Calculated properties

Formula  Method  Remark  Calculated band gap Eg including band-tail states [eV]
glassy silicon yttrium oxynitride (Y/(Si+Y) = 0.34, N/(N+O) = 0.4)  HSE06  a learned potential made the glass  4.550